Calculated properties

CuPtRhTa in F-43m was studied in OFR2, where its cell volume V (16 atoms) equals 232.4 Å³ and its volume per atom equals 14.53 Å³.